## Sr2Ag (Pnnm), at 2 GPa
DFT-PBEsol results
N(E) within ~0.2 eV of E_F: 0.704 states/eV per atom

## CaRuC (P4/nmm), at 1.5 GPa
DFT-r2SCAN results
N(E) within ~0.2 eV of E_F: 0.435 states/eV per atom